Computed values

Compound; Symmetry; System; Theory; Remark; Result; measured
hexagonal Hf₃Si₅; P6̄2m; -; r2SCAN; -; ΔHf -0.4 eV/atom; -
cubic HgTe; F4̄3m; 2 GPa; PET-OMat-S (machine-learned potential); -; "κl,avg (300 K) 1.196 W m-1 K-1; directionally averaged lattice thermal conductivity at room temperature without isotope scattering 1.200 W m-1 K-1"; HgTe (sphalerite, F-43m) at ambient pressure: thermal conductivity 2 W/(m K) (300 K)
TeO₃; -; Cl substitutional on O (ClO) in a sheet, site fraction 1/24; PBEsol+D3(BJ); doubtful; vacuum work function 6.5 eV; -
BeZnGe2As4; I-4; -; r2SCAN; without LO-TO splitting; highest phonon wavenumber at q = 0 (without LO–TO splitting) 508 1/cm; -
LaAg5Al2; Immm; -; r2SCAN; -; "elastic constant C44 8.7 GPa; elastic constant C55 43.1 GPa; elastic constant C66 32.4 GPa"; -
rhombohedral Al₂In₃P₅; R3m; -; PET-OMat-S (machine-learned potential); -; B0 67 GPa; -
orthorhombic SrRbCl₃; Pnma; -; r²SCAN+rVV10; -; "nearest-neighbour bond length d(Sr–Cl) 2.85 Å; nearest-neighbour bond length d(Rb–Cl) 3.25 Å"; -
tetragonal Y₄SiS₃; I4/mmm; -; r2SCAN; -; "elastic shear modulus 59 GPa; Young's modulus E 145 GPa"; -
cubic Pd₄YCa; F4̄3m; -; r2SCAN; -; "zz component of the Ca electric-field-gradient tensor in its principal axis system 0.00 ×10²¹ V/m²; zz component of the Y electric-field-gradient tensor in its principal axis system 0.00 ×10²¹ V/m²; zz component of the Pd electric-field-gradient tensor in its principal axis system -10.4 ×10²¹ V/m²; ηQ(Pd) 0.00; Pd quadrupolar coupling magnitude 167 MHz; highest Pd NQR frequency 50.0 MHz"; -
rhombohedral K₂GeO₆H₆; R3̄; -; r2SCAN; -; "energy above hull (E_hull) 0.0 meV atom⁻¹; cohesive energy per atom 3.89 eV/atom; theoretical density 2.89 g/cm³"; -
orthorhombic MoNbTa; Imma; cell parameters taken from ZrNbMo; r2SCAN; -; ρ(300 K) 20 μΩ cm; -
Sc6CAs2; P21/c; -; r2SCAN; -; "ρλ figure of merit along the worst transport axis 57.2 ×10⁻¹⁶ Ω m²; spin polarization P of the electric current 26 %"; -